Computed values

Q: What does r²SCAN+rVV10 give for CaSrLi2H6 (space group R32, #155)?
A: The volume of the unit cell (hexagonal axes) is 307.5 Å³ and the number of formula units Z is 3.

Task: estimate the rev-vdW-DF2 result for In2Al2Sb3N (space group Cmm2, #35).
Answer: volume of the conventional unit cell 428.2 Å³ and number of atoms in the cell 16